DFT results

BeSiSb2 (space group Amm2) by DFT-HSE06 (remark: doubtful: the cell isn't fully relaxed) -> conventional cell volume 778.8 Å³, number of atoms in the cell 32, volume per atom 24.34 Å³